Calculated properties

When AuGeInS2Se2 (No. 5) (ε_[100] = +0.8%, uniaxial) is calculated with r2SCAN, the strain energy per atom is 0.363 meV/atom and the longitudinal stress in uniaxial tension (+) or compression (−) is 0.650 GPa.
When BiPTeZn (No. 166) ((0001) plane strained biaxially by +1%, remaining dimensions unchanged) is calculated with r²SCAN+D3(BJ), the strain energy per atom is 1.796 meV/atom and the mean in-plane stress σ_∥ (positive = tensile) is 1.143 GPa.